Calculated properties

Zn$_3$Au$_4$Ag in I4/mmm by r²SCAN => average volume of silver atoms by Bader partitioning 15.8 Å3, average volume of gold atoms by Bader partitioning 19.6 Å3, average volume of zinc atoms by Bader partitioning 11.5 Å3